When AuCl (I41/amd) is calculated with r2SCAN, the Cl EFG Vzz is -19.43 10²¹ V/m², the ηQ(Cl) is 0.28, the chlorine-35 nuclear quadrupole resonance (NQR) frequency is 19.43 MHz and the ³⁵Cl nuclear quadrupole coupling constant is 38.37 MHz.